Computed values

r2SCAN+U predicts that SrEuVO₂Br₂ (I4mm) has a nearest-neighbour bond length d(V–O) of 2.08 Å, a nearest-neighbour bond length d(Eu–O) of 2.60 Å, a nearest-neighbour bond length d(Sr–O) of 2.62 Å and a nearest-neighbour bond length d(V–Br) of 2.77 Å.